Task: estimate the PBE+U result for HgFe4Mn3O12 (C2/m).
Answer: formation energy per atom -1.60 eV/atom

Q: What does r2SCAN+rVV10 give for AgTl5Br2Cl4 (Amm2)?
A: The formation energy per atom is -0.96 eV/atom.